Computed values

Q: What does DFT-HSE06 give for KNiGa2(PO4)3·2H2O in C2/c?
A: The calculated direct band gap is 6.00 eV.